r²SCAN gives La4MgIr in F-43m, No. 216 a D(EF) of 0.82 per eV per atom. r2SCAN shifted to the HSE06 gap predicts that calcium pyrotantalate in P2_1, No. 4 has a long-wavelength limit of the optical refractive index n∞ of 2.01, an optical dielectric constant of 4.03, a n(589 nm) of 2.05, a birefringence in the long-wavelength limit of 0.056, a birefringence Δn at 589 nm of 0.060 and a νd of 35. HSE predicts that C2H6Cl3O2Ta in P-1 has a calculated VBM–CBM gap of 4.4 eV. HSEsol predicts that BaLa2Hg3 in P4/mmm, No. 123 (at the lattice parameters of CaLa2Hg3) has a lowest zone-centre optic mode frequency (negative when imaginary) of 47.00 cm^-1. r²SCAN predicts that LaO3 in Cmcm has an average volume per atom of 13 Å3/atom. r²SCAN predicts that ScHf2Pd4Si4 in Immm, No. 71 has an average volume per atom of 16 Å3/atom. r2SCAN+rVV10 predicts that SrFI on CdI2 has an interlayer binding energy of 8.64 meV Å⁻², a d_int of 3.85 Å and an interfacial dipole of -0.0102 eV. r²SCAN gives CaSc3 in P-6m2, No. 187 a ΔEf of 0.1 eV/atom. r2SCAN+D4 predicts that BaSrCd2Bi2H2 in P4mm (1 + 1 superlattice) has a directionally averaged hole effective mass (harmonic mean) of 0.253 m_0 and a median optical transition energy E_med of 3.065 eV. r2SCAN+rVV10 predicts that a sheet of ScGeTe4 in Cmc2_1, No. 36 (thickness 1 layer) has a cleaving energy of 0.4 J/m². r2SCAN+rVV10 predicts that Ra4PbS5 in I4, No. 79 has an energy above the convex hull of 10 meV per atom, a cohesive energy of 4.47 eV/atom, a density ρ of 6.20 g/cm³ and a formation energy per atom including spin-orbit coupling of -1.933 eV/atom. r²SCAN predicts that Y2FeAu in P4/mmm, No. 123 has a plasma frequency of 3.36 eV, a root-mean-square Fermi velocity of 3.47 ×10⁵ m/s, an interconnect figure of merit ρλ of 18.2 ×10⁻¹⁶ Ω m², a minimum plasma frequency of 2.30 eV, a max. plasma freq. of 3.79 eV and a ρ0λ along the best axis of 14.9 ×10⁻¹⁶ Ω m². rMGGAC gives ZrSeTe in I2_12_12_1, No. 24 (under uniaxial strain of +1% in the [010] direction) a median optical transition energy E_med of 4.223 eV. r²SCAN predicts that Ba2Cu in P-3m1, No. 164 has a resistivity–mean free path product in the basal plane of 25.67 10⁻¹⁶ Ω m² and a ρ × λ parallel to the c axis of 21.63 10⁻¹⁶ Ω m². DFT-LDA predicts that ScCu2Si2 in I4/mmm has an average volume per atom of 14 Å3/atom. r²SCAN gives Sr3Ga4O9 in P-1, No. 2 a shear modulus of 31.7 GPa, a modulus of elasticity in tension of 84.1 GPa, a Poisson's ratio σ of 0.33, a density ρ of 4.70 g/cm³, a B of 80.3 GPa and a universal anisotropy index A^U of 0.94.